Calculated properties

DFT-HSE06 gives monoclinic La₂Ti₂O₇ an enthalpy of formation of -3.5 eV/atom.
r2SCAN+rVV10 predicts that Cd1 Mg1 Te4 Zn2 (I-4) has a magnetic moment of 0.0 μB per atom.
DFT-r2SCAN predicts that MnGaSi (P4/nmm) has a cell volume per atom of 12 Å³ per atom.
r2SCAN+rVV10 gives As3 La6 S2 Se1 (C2/m) a selenium electric field gradient (Vzz) of -1.73 ×10²¹ V/m², an EFG asymmetry parameter η at the Se site of 0.41, a sulfur electric field gradient (Vzz) of -0.70 ×10²¹ V/m², an EFG asymmetry parameter η at the S site of 0.12, an absolute value of eQV_zz/h at the sulfur nucleus of 1.18 MHz and a maximum sulfur nuclear quadrupole resonance (NQR) frequency of 0.589 MHz.
DFT-r2SCAN gives Fe1 Ga1 (R-3m) (T/K = 600) (remark: metallic, and in good metals electrons carry most of the heat; the lattice part leaves out scattering by electrons, so may be too high) an a-axis lattice thermal conductivity of 1.4 W/m·K, a phonon thermal conductivity along b of 1.4 W/m·K and a lattice thermal conductivity κl in the c direction of 1.7 W/m·K.
DFT-r2SCAN gives Au1 Mg3 Sr1 (P2₁/m) a PDOS(EF) of strontium 4d orbitals per eV per atom of Sr of 0.81 and a PDOS(EF) of gold 5d orbitals per eV per atom of Au of 0.040.
DFT-PBEsol gives Ca2 In1 (I4/mmm) an avg. Fermi velocity vF of 5.330 10⁵ m/s.
DFT-r2SCAN predicts that Al1 Pd1 Y6 (I4/mmm) has a bulk resistivity times mean free path along the axis where the product is largest of 64.8 ×10⁻¹⁶ Ω m².
DFT-HSE06 gives Cu1 Dy2 Ge4 O12 (P-1) (remark: 4f levels left out) a calculated bandgap of 4.3 eV.
HSE06+BSE gives In2Si2O7 (C2/m) (-1% uniaxial strain along [001]) an index of refraction at 589 nm (excitons included) of 1.885.
r2SCAN with HSE06 band edges gives carbon on the oxygen site in As2 Ca1 O6 (P-31m) (remark: further charges may be stable) a number of unpaired electrons per defect of charge +4 of 0.00, a number of unpaired electrons per defect of charge +2 of 0.00, a number of unpaired electrons per defect of charge +1 of 1, a number of unpaired electrons per defect of charge 0 of 0.00 and a number of unpaired electrons per defect of charge -1 of 1.
r2SCAN+rVV10 gives Br8 Hg2 Tc1 (C2/m) an energy above hull (E_hull) of 25 meV atom⁻¹, a cohesive energy Ec of 2.35 eV/atom, a mass per unit volume of 5.67 g/cm^3 and a formation enthalpy with spin-orbit coupling of -0.523 eV/atom.
DFT-r2SCAN gives Cs1 N3 O11 U1 (R-3c) a ratio of bulk to shear moduli (K/G) of 3.57, a longitudinal wave speed cL of 2.03 km/s, a shear wave velocity of 0.92 km/s, an average speed of sound of 1.03 km/s, a Debye temperature of 121 K and a minimum lattice thermal conductivity κ_min of 0.33 W/m·K.
DFT-r2SCAN predicts that ZnSbAsO6 (P-31c) has an occupation n_4s per As atom of 0.7, an occupied As 4s band center relative to the valence band maximum of -9.49 eV, an occupation n_4p per As atom of 1.1, an occupied As 4p band center relative to the valence band maximum of -5.34 eV, an occupation n_2p per O atom of 5.0 and an occupied O 2p band center relative to the valence band maximum of -2.62 eV.
r2SCAN+rVV10 with HSE06 band edges gives N on Se's site in skippenite (Bi2TeSe2) (R-3m) a (3+/−) defect level above the top of the valence band of 0.18 eV and a (3+/−) defect level below the bottom of the conduction band of 1.01 eV.
r2SCAN+U gives NiPd2F6 (Pbcn) a calculated Eg^dir of 1.89 eV.